Task: estimate the r2SCAN+rVV10 with HSE06 band edges result for FeCo(110) (Pm3̄m) on a B(112̄0) (R3̄m) substrate, fit 2 (remark: this method failed a lab check: a barrier's change between two metals on one substrate).
Answer: electron barrier 2.09 eV and hole barrier -0.0414 eV

Task: estimate the r2SCAN+rVV10 with HSE06 band edges result for I4/m Ti5Te4(110) on Fm-3m RbI(100) (remark: this method failed a lab check: a barrier's change between two metals on one substrate).
Answer: electron barrier 1.70 eV and hole barrier 2.90 eV

Task: estimate the r2SCAN+rVV10 with HSE06 band edges result for Pd₃Sn(100) (Pm3̄m) on an InGaSb₂(001) (P4̄m2) [zincblende (100)] substrate (remark: this method failed a lab check: a barrier's change between two metals on one substrate).
Answer: electron barrier 0.113 eV and hole barrier -0.000934 eV

Q: What does r2SCAN with HSE06 band edges give for Si(001) with a LaH₂ overlayer (remark: this method failed its lab check)?
A: The electron barrier is 0.14 eV and the hole barrier is 0.97 eV.